Calculated properties

Formula; System; Method; Remark; Result
amorphous silicon-nitrogen-oxygen (36.4 at.% Si, 18.2 at.% N and 45.5 at.% O); Ta-on-Si substitution (Ta_Si), mean across sites; HSE06; "this method missed its lab check in oxides; a learned potential made the glass; HSE06 spreads holes too much in silica; often inside a band"; "Et − EV, vertical transition 0 → -1 5.77 eV; vertical transition level (0 → -1), depth below the conduction band minimum -0.32 eV"
amorphous HfSiO4; Ge on Si's site, mean over sites; HSE06; "this method missed its lab check; a learned potential made the glass"; "Et − EV, vertical transition -1 → 0 2.02 eV; vertical transition level (-1 → 0), depth below the conduction band minimum 3.92 eV; Et − EV, vertical transition -2 → -1 1.51 eV; vertical transition level (-2 → -1), depth below the conduction band minimum 4.43 eV"
amorphous indium-gallium-zinc-oxygen (14.3 at.% In, 14.3 at.% Ga, 14.3 at.% Zn and 57.1 at.% O); Cu-on-Ga substitution (Cu_Ga), mean across sites; HSE06; "this method missed its lab check; a learned potential made the glass"; "Et − EV, vertical transition 0 → -1 2.16 eV; vertical transition level (0 → -1), depth below the conduction band minimum 0.53 eV; Et − EV, vertical transition -1 → 0 0.14 eV; vertical transition level (-1 → 0), depth below the conduction band minimum 2.55 eV; Et − EV, vertical transition -2 → -1 1.89 eV; vertical transition level (-2 → -1), depth below the conduction band minimum 0.80 eV"
amorphous Al2O3; Au on Al's site, mean over sites; HSE06; "this method missed its lab check; a learned potential made the glass"; "Et − EV, vertical transition 0 → -1 4.44 eV; vertical transition level (0 → -1), depth below the conduction band minimum 1.03 eV; Et − EV, vertical transition -1 → 0 0.83 eV; vertical transition level (-1 → 0), depth below the conduction band minimum 4.64 eV; Et − EV, vertical transition -1 → -2 4.71 eV; vertical transition level (-1 → -2), depth below the conduction band minimum 0.76 eV"